r2SCAN meta-GGA run on RhLiZnGa [P-1], 2/2 superlattice finished: Li–neighbour distance averaged over the 11 closest atoms = 2.693 Å